1. TaMn4Pt (#216): PET-OMat-S (machine-learned potential) unit cell volume (24 atoms) 306.3 Å³, volume per atom 12.76 Å³
2. hexagonal GeSb2Te4 (R-3m): MACE-MPA-0 (machine-learned potential) unit cell volume (hexagonal axes) 639.0 Å³, number of formula units Z 3
3. Fe2AlSi (#221): r2SCAN unit cell volume 172.0 Å³, number of formula units Z 4, volume per atom 10.75 Å³
4. Mn (manganese metal) (#194): MEAM (force field) unit cell volume (4 atoms) 50.00 Å³, volume per atom 12.50 Å³
5. ScSi2 (scandium disilicide) (#191): HSE06 unit cell volume 50.39 Å³, number of atoms in the cell 3
6. VZn (Cmme): r2SCAN unit cell volume 107.9 Å³, number of formula units Z 4
7. VPdSi (#194): r2SCAN unit cell volume (6 atoms) 84.88 Å³
8. Y3Ni2Cu3 (#189): MACE-MPA-0 (machine-learned potential) unit cell volume (8 atoms) 149.6 Å³
9. Hf3Co2Si3 (#63): r2SCAN unit cell volume (32 atoms) 479.4 Å³, volume per atom 14.98 Å³
10. B2 NiAl (Pm-3m): PBE unit cell volume 24.21 Å³, number of atoms in the cell 2
11. GaBiIn2S6 (#8): PBEsol+D3(BJ) unit cell volume (20 atoms) 448.0 Å³
12. ZrGeTe (#129): LDA unit cell volume (6 atoms) 123.6 Å³
13. Ga5Sb2As3 (#119): PBEsol unit cell volume 498.6 Å³, number of formula units Z 2
14. Ti3Ir (#71): r2SCAN unit cell volume (8 atoms) 124.6 Å³, volume per atom 15.58 Å³
15. NaPbCoH6 (#216): r2SCAN unit cell volume 373.1 Å³, number of atoms in the cell 36, volume per atom 10.36 Å³
16. L12 tantalum trialuminide: r2SCAN unit cell volume 62.53 Å³, number of formula units Z 1
17. CsCl-type rubidium iodide (#221): PBEsol unit cell volume 82.43 Å³, number of formula units Z 1
18. In2Ga2N3As (Pmm2): LDA unit cell volume (8 atoms) 125.0 Å³
19. RhPt (#221): MS-PBEl unit cell volume 29.20 Å³, number of formula units Z 1
20. Mn6Fe7 (#166): r2SCAN unit cell volume (hexagonal axes) 500.8 Å³, number of atoms in the cell 39
21. Dy2O3 (dysprosium(III) oxide) (#206): vdW-DF-cx unit cell volume 1182 Å³, number of formula units Z 16, volume per atom 14.78 Å³
22. ZrTa2SiC4 (#160): PBEsol unit cell volume (hexagonal axes) 258.4 Å³, number of atoms in the cell 24
23. Si2GeO6 (#21): CHGNet 0.3.0 (machine-learned potential) unit cell volume 268.2 Å³, number of formula units Z 2
24. Hf5Fe4Au (P4/mmm): SG4 unit cell volume (10 atoms) 156.6 Å³, volume per atom 15.66 Å³
25. Ba2OTe (P4/nmm): r2SCAN unit cell volume (8 atoms) 258.5 Å³
26. CrFeCoNi (Pm): r2SCAN unit cell volume (Z = 2) 91.68 Å³, volume per atom 11.46 Å³
27. YGaO3 (#167): r2SCAN unit cell volume (hexagonal axes, 30 atoms) 328.7 Å³
28. CoB (cobalt monoboride) (#62): TPSS unit cell volume (8 atoms) 60.68 Å³, volume per atom 7.585 Å³
29. La2MgZnN (P4/mmm): HSE06 unit cell volume 113.9 Å³, number of formula units Z 1
30. Hf2TaIr (#123): PBEsol unit cell volume 72.47 Å³, number of formula units Z 1
31. ordered Si1.5Sn0.5C (#156): rev-vdW-DF2 unit cell volume 89.86 Å³, number of atoms in the cell 6
32. hexagonal cadmium telluride: PBEsol unit cell volume (4 atoms) 135.7 Å³